Calculated properties

- ZnAu3Pd2 (P-1, #2): r2SCAN Pd 4d partial density of states at the Fermi level per eV per Pd atom 0.33, Au 5d partial density of states at the Fermi level per eV per Au atom 0.097, Zn 3d partial density of states at the Fermi level per eV per Zn atom 0.006
- AlNi15Sb4 (P4/mmm, #123): r2SCAN Ni 3d partial density of states at the Fermi level per eV per Ni atom 0.69, Al 3p partial density of states at the Fermi level per eV per Al atom 0.10, Sb 5s partial density of states at the Fermi level per eV per Sb atom 0.019, Sb 5p partial density of states at the Fermi level per eV per Sb atom 0.46
- In2AgLa (I4/mmm, #139): r2SCAN La 5d partial density of states at the Fermi level per eV per La atom 0.57, La 4f partial density of states at the Fermi level per eV per La atom 0.10, Ag 4d partial density of states at the Fermi level per eV per Ag atom 0.043, In 5s partial density of states at the Fermi level per eV per In atom 0.076, In 5p partial density of states at the Fermi level per eV per In atom 0.38
- SrCa3Mg (Pm-3m): r2SCAN Sr 4d partial density of states at the Fermi level per eV per Sr atom 1.18, Ca 3d partial density of states at the Fermi level per eV per Ca atom 0.70
- Zn2Ba5 (C2/c, #15): r2SCAN Ba 5d partial density of states at the Fermi level per eV per Ba atom 0.93, Zn 3d partial density of states at the Fermi level per eV per Zn atom 0.003
- Al3RhNb2 (P6_3/mmc, #194): r2SCAN Nb 4d partial density of states at the Fermi level per eV per Nb atom 1.00, Rh 4d partial density of states at the Fermi level per eV per Rh atom 0.71, Al 3p partial density of states at the Fermi level per eV per Al atom 0.25
- Zn2CuTi (P4/mmm, #123): r2SCAN Ti 3d partial density of states at the Fermi level per eV per Ti atom 0.86, Cu 3d partial density of states at the Fermi level per eV per Cu atom 0.076, Zn 3d partial density of states at the Fermi level per eV per Zn atom 0.012
- AgCaSi (Imm2, #44): r2SCAN Ca 3d partial density of states at the Fermi level per eV per Ca atom 0.30, Ag 4d partial density of states at the Fermi level per eV per Ag atom 0.026, Si 3p partial density of states at the Fermi level per eV per Si atom 0.15
- Ga3Zn4La2Ge (P-4m2, #115): r2SCAN Ge 4p partial density of states at the Fermi level per eV per Ge atom 0.26
- Sn2AlTi5 (I4/mcm, #140): r2SCAN Ti 3d partial density of states at the Fermi level per eV per Ti atom 1.17, Al 3p partial density of states at the Fermi level per eV per Al atom 0.20, Sn 5s partial density of states at the Fermi level per eV per Sn atom 0.016, Sn 5p partial density of states at the Fermi level per eV per Sn atom 0.15
- Cu2LiSi (Fm-3m, #225): r2SCAN Cu 3d partial density of states at the Fermi level per eV per Cu atom 0.10, Si 3p partial density of states at the Fermi level per eV per Si atom 0.45
- Sn2Hf (P6_222, #180): r2SCAN Hf 5d partial density of states at the Fermi level per eV per Hf atom 0.71, Sn 5s partial density of states at the Fermi level per eV per Sn atom 0.027, Sn 5p partial density of states at the Fermi level per eV per Sn atom 0.17
- RuHf2B2 (P4/mbm, #127): r2SCAN Hf 5d partial density of states at the Fermi level per eV per Hf atom 0.34, Ru 4d partial density of states at the Fermi level per eV per Ru atom 0.39, B 2p partial density of states at the Fermi level per eV per B atom 0.090
- Ga4Mg7La3 (C2/m, #12): r2SCAN La 5d partial density of states at the Fermi level per eV per La atom 0.85, La 4f partial density of states at the Fermi level per eV per La atom 0.075, Ga 4s partial density of states at the Fermi level per eV per Ga atom 0.024, Ga 4p partial density of states at the Fermi level per eV per Ga atom 0.42
- RuCoLa3 (P2_1/m, #11): r2SCAN La 5d partial density of states at the Fermi level per eV per La atom 0.63, La 4f partial density of states at the Fermi level per eV per La atom 0.064, Co 3d partial density of states at the Fermi level per eV per Co atom 0.37, Ru 4d partial density of states at the Fermi level per eV per Ru atom 0.31
- Ra4CmIr3O12 (C2/m, #12): r2SCAN Ra 6d partial density of states at the Fermi level per eV per Ra atom 0.045, Fermi-level density of states projected onto Cm 6d orbitals (eV⁻¹ per Cm atom) 0.040, Fermi-level density of states projected onto Cm 5f orbitals (eV⁻¹ per Cm atom) 0.37, Ir 5d partial density of states at the Fermi level per eV per Ir atom 0.94, O 2p partial density of states at the Fermi level per eV per O atom 0.20